Simulation summary

With r2SCAN+U and HSE06, we obtain for Fe2GeO5 (space group P-1) a static relative permittivity of 14.2.

With r2SCAN+rVV10, we obtain for monoclinic TiVS4 (titanium vanadium sulfide) (space group C2/m) an electronic density of states at the Fermi level N(E_F) of 0.30 per eV per atom.

With r2SCAN+rVV10, we obtain for CdO (100)/Ba3GeO (010) a work of separation W_sep of 1.07 J/m² and a shortest interatomic distance across the interface of 2.24 Å.

With r2SCAN+rVV10, we obtain for LaZn5 (10-10)/MgGeP2 (110) (remark: this method failed a lab check: work of separation) a work of separation W_sep of 2.01 J/m².

Calculations on Ti4GeSi3 (space group P21/m) with r2SCAN yield an electron–phonon mass-enhancement parameter λ of 0.12, a partial λ of the lowest three phonon branches relative to λ_tot of 8 %, a critical temperature for superconductivity of 0.00 K, an anisotropic superconducting transition temperature of 0.00 K, an electronic heat capacity coefficient renormalised by electron-phonon coupling of 4.9 mJ/(K² mol of formula units) and a N(E_F) for both spins of 0.23 per eV per atom.

Calculations on Cu2ZnSiS4 (space group Pc) with r2SCAN yield an α_e of 0.307, a stabilisation energy of the electron polaron of 13 meV, an electron polaron effective mass of 0.25 m0, a Fröhlich coupling constant α for holes of 0.731, a hole-polaron binding energy E_b of 32 meV and an averaged LO-phonon energy E_LO of 42 meV.

With r2SCAN+rVV10, we obtain for monoclinic CsLiSrI4 (cesium lithium strontium iodide) (space group P21/m) an average Bader charge of Cs of 0.84 e, an average Bader charge of Li of 0.88 e, an average Bader charge of Sr of 1.57 e and an average Bader charge of I of -0.82 e.

Calculations on orthorhombic Y3GaTe6 (yttrium gallium telluride) (space group Cmc21) with r2SCAN+rVV10 yield a calculated direct gap E_g^dir of 1.12 eV and a bandgap calculated with spin–orbit coupling (SOC) of 0.82 eV.

With HSE06, we obtain for sulfur incorporated on the oxygen sublattice (site 5 of 7) in beta-BaV2P4O14 (substitution level 1/28) a calculated energy gap between occupied and unoccupied states of 2.850 eV, a total spin magnetic moment of the cell of 8 μ_B and a max. atomic spin moment m_s of 1.649 μ_B.

Calculations on NiSi(212)/Si(001) contact with Se dopant atoms on interfacial Si sites (1.69×10¹⁴ atoms/cm²) with HSE06 (remark: an idealized interface; the same calculation in r2SCAN failed its lab check) yield a Schottky barrier height for electrons of 0.42 eV and a hole barrier height of 0.73 eV.

With r2SCAN, we obtain for hexagonal Ta4SiC2P (space group P-6m2) a bandgap calculated with spin–orbit coupling (SOC) of 0.00 eV.

With r2SCAN with HSE06 band edges, we obtain for a selenium vacancy in kesterite Ag2ZnSiSe4 (under the most favorable growth conditions for the defect) a defect formation energy ΔH_D,q (q = +2, E_F = E_V) of 0.65 eV, a defect formation energy ΔH_D,q (q = +1, E_F = E_V) of 1.55 eV and a defect formation energy ΔH_D,q (q = 0, E_F = E_V) of 1.81 eV.

Calculations on monoclinic YbV2O6 (ytterbium vanadium oxide) (space group C2/m) with r2SCAN+U yield an average Bader volume of Yb of 12.9 Å³, an average Bader volume of V of 6.6 Å³ and an average Bader volume of O of 13.4 Å³.

Calculations on rhombohedral Sn2AsS (space group R-3m) with r2SCAN yield a calculated E_gap of 0.00 eV.

With HSE06, we obtain for a (102) slab of diaboleite (Pb2Cu(OH)4Cl2) (2 H termination above Cl, from the bulk band edges) an E_vac − E_CBM of 2.96 eV.

Calculations on rhombohedral RbCd7Tl3In3Sb13 (space group R3m) with r2SCAN+rVV10 yield a magnetization M of 0.00 μB per atom.

Calculations on trigonal TlHgPuCl6 (thallium mercury plutonium chloride) (space group P-31c) with r2SCAN+U yield an average Bader volume of Tl of 34.4 Å³, an average Bader volume of Hg of 20.0 Å³, an average Bader volume of Pu of 20.7 Å³ and an average Bader volume of Cl of 34.5 Å³.

Calculations on cubic Fr2MoCuI6 (francium molybdenum copper iodide) (space group Fm-3m) (P = 1.5 GPa) with PBEsol+U (remark: not the ground state) yield an atomic volume of 34.2 Å^3/atom.

Calculations on tetragonal La5GeBi4 (space group I4/m) with r2SCAN+rVV10 yield an average Bader charge of La of 1.53 e, an average Bader charge of Ge of -1.70 e and an average Bader charge of Bi of -1.49 e.

Calculations on Y6NiGa2 (space group P-62m) with r2SCAN yield an average Bader charge of Y of 1.19 e, an average Bader charge of Ni of -2.72 e and an average Bader charge of Ga of -2.21 e.

Calculations on cubic Fr2MnFe(CN)6 (space group Fm-3m) with r2SCAN yield a calculated direct gap E_g^dir of 3.81 eV and a bandgap calculated with spin–orbit coupling (SOC) of 2.97 eV.

With r2SCAN, we obtain for double perovskite La2MgGeO6 a ρ of 6.66 g/cm^3, an E_hull (compound itself excluded from the hull) of -22 meV atom⁻¹ and a cohesive energy per atom of 6.17 eV atom⁻¹.

Calculations on orthorhombic Nb3GaSi (niobium gallium silicide) (space group Cmmm) with r2SCAN yield a Nb 4d orbital occupancy per atom of 4.3, an occupied Nb 4d band center relative to the Fermi level of -2.41 eV, a Ga 4s orbital occupancy per atom of 1.0, an occupied Ga 4s band center relative to the Fermi level of -7.43 eV, a Ga 4p orbital occupancy per atom of 2.3 and an occupied Ga 4p band center relative to the Fermi level of -3.16 eV.

With HSE06, we obtain for tetragonal Ta-W-Mo compound Ta2W2Mo (space group I4mm) (+3% uniaxial deformation along [100], cell otherwise fixed) a calculated E_gap of 0.00 eV.